First-principles data

Within PBE+D3, Cs2AgSbCl6 double perovskite in Fm-3m is found to have a volume of the unit cell of 1222 Å³, a number of atoms in the cell of 40 and a volume per atom of 30.56 Å³.
Within r2SCAN meta-GGA, Sc3Se2S2 in C2/m, no. 12 is found to have a conventional cell volume of 312.7 Å³ and a number of formula units Z of 2.
TiO2(B) in C2/m was studied in Buckingham (force field), where its conventional cell volume (24 atoms) equals 286.5 Å³ and its volume per atom equals 11.94 Å³.
CdInBiTe in P2/m was studied in r2SCAN+rVV10, where its unit-cell volume (Z = 2) equals 280.2 Å³.
Na2SnTeO6 in R-3, no. 148 was studied in HSE06 hybrid DFT, where its conventional cell volume (hexagonal axes, Z = 3) equals 345.0 Å³.
Within MACE-MPA-0 (machine-learned potential), TiSi3VC5 in P3m1 is found to have a volume of the conventional unit cell (Z = 1) of 112.3 Å³.
Within r2SCAN meta-GGA, Li2Ni5H3 in I4/mmm is found to have a unit cell volume (Z = 2) of 167.0 Å³.
CaYScO4 in Pnma was studied in r2SCAN meta-GGA, where its unit cell volume equals 351.1 Å³ and its number of formula units Z equals 4.
Ba4Pd2CuAuP4 in Imm2, no. 44 was studied in DFT-LDA, where its cell volume (24 atoms) equals 556.6 Å³.
Within MACE-MPA-0 (machine-learned potential), CaInBr3 in Cmcm, no. 63 is found to have a volume of the conventional unit cell (20 atoms) of 686.7 Å³.
Within SevenNet-0 (machine-learned potential), La3AlO6 in Cmc21 is found to have a volume of the conventional unit cell of 630.4 Å³ and a number of atoms in the cell of 40.
Li2FeCrO4 in P-4m2 was studied in r2SCAN meta-GGA, where its volume of the unit cell (32 atoms) equals 282.6 Å³.
Within DFT (PBE), InAlTe2 in R-3m is found to have a volume of the conventional unit cell (hexagonal axes) of 350.8 Å³ and a number of formula units Z of 3.
Within DFT (PBEsol), C1b NiMnSb is found to have a unit cell volume (12 atoms) of 196.7 Å³.
Within r2SCAN+rVV10, fcc ruthenium is found to have a cell volume of 53.91 Å³ and a number of atoms in the cell of 4.
ZnBeSe2 in I-42d was studied in r2SCAN meta-GGA, where its unit cell volume equals 316.2 Å³ and its number of formula units Z equals 4.